With r²SCAN+U, we obtain for NaSrFeF6 (space group P212121, no. 19) a mean on site force constant (Na) of 65 N/m, a mean on site force constant (Sr) of 124 N/m, a mean on site force constant (Fe) of 353 N/m and a mean on site force constant (F) of 105 N/m.